[PBEsol+DMFT] trigonal AgAu2CoIn2 in P3m1: coefficient of the T-linear term in the electronic heat capacity = 21.876 mJ/(mol K²)
[PBEsol+DMFT] tetragonal LaFe2C2 in I4/mmm: coefficient of the T-linear term in the electronic heat capacity = 8.860 mJ/(mol K²)